## zinc-blende ZnSe in F-43m, no. 216, point defect Hf_{Zn}, in the growth that favours it most
r2SCAN with HSE06 band edges results
remark: further charges may be stable
energy of formation for net charge +2 with the electron chemical potential at the VBM: -1.10 eV
energy of formation for net charge +1 with the electron chemical potential at the VBM: 0.50 eV

## Sn3Pd2Ni6Sb in Pmm2, no. 25, +0.5% uniaxial strain along [001]
rMS-RPBEl results
calculated band gap: 0.00 eV

## Ir2VNbGe2 in Pm, no. 6
r2SCAN results
out-of-plane (⊥ ab) electron effective mass m*: 0.36 m0
effective mass of electrons along the crystallographic b axis: 0.47 m0
effective electron mass in the a direction: 0.47 m0

## Tl3PbNi2F9 in P-3m1
r2SCAN+U results
magnetic moment per atom: 0.00 Bohr magnetons per atom

## K6Si2O7 in P21/c, no. 14, point defect B_{Si}
HSE06 results
(+/0) level relative to the valence band maximum: 1.11 eV
(+/0) level's depth below the conduction band minimum: 4.15 eV
(0/-) level relative to the valence band maximum: 1.82 eV
(0/-) level's depth below the conduction band minimum: 3.43 eV

## ordered CdS0.4Te0.6 in R3m, no. 160
HSE06 results
calculated band gap: 0.90 eV

## Sn4Pt2Fe in R-3m, no. 166
r2SCAN results
theoretical density: 10.4 g/cm3

## rhombohedral lanthanum aluminate, interstitial B (B_{i}) diffusion, triply positive
CCSD(T) embedded in RPA+ results
remark: this method missed its lab check
activation energy for migration in the (0 0 1) plane: 1.69 eV